DFT results

Task: estimate the r2SCAN meta-GGA result for rhombohedral V$_{11}$W$_2$ (R$\bar{3}$m).
Answer: mean Bader basin volume V$_{Bader}$ of V 13.0 Å^3 and mean Bader basin volume V$_{Bader}$ of W 19.6 Å^3